Simulation summary

compound	symmetry	theory	remark	result
ScPdAs	F$\bar{4}$3m, cubic	r2SCAN meta-GGA	-	total magnetic moment 0.00 μB/formula unit
K$_{4}$CuO$_{4}$	P$\bar{1}$, triclinic	r2SCAN meta-GGA	-	magnetic moment 1.00 μB per formula unit
MnFe$_{2}$CoNi$_{8}$	Pmm2, orthorhombic	RPBE	another spin order may be lower	total magnetic moment 15.81 μB per formula unit
Fe5Ir	P4/mmm	r2SCAN meta-GGA	-	total spin moment per formula unit 14.75 μB
LuPt$_{2}$Ni	P4/mmm, tetragonal	WC	-	total magnetic moment 0.36 μB/formula unit
FePd$_{6}$Pt	P4/mmm, tetragonal	r2SCAN meta-GGA	-	total magnetic moment 5.78 μB per formula unit
ZnAl$_{2}$O$_{4}$ spinel	-	GGA-PBEsol	-	total spin moment per formula unit 0.00 μB
Fe$_{4}$O$_{5}$	Cmcm, orthorhombic	r2SCAN meta-GGA	the magnetic order is undecided	magnetic moment per formula unit 4.37 μB
Co2AgCu2In	P3m1	r2SCAN meta-GGA	another spin order may be lower	net moment 3.02 μB/formula unit
CuTiSbS$_{4}$	Pnma, orthorhombic	r2SCAN+rVV10	-	net moment 0.00 μB/formula unit
VMn$_{2}$Al	Fm$\bar{3}$m, cubic	AM05	doubtful	total magnetic moment 1.97 μB per formula unit
Sr$_{2}$Bi$_{2}$Se$_{5}$	P$\bar{3}$m1, trigonal	r2SCAN+rVV10	-	magnetic moment 0.00 μB per formula unit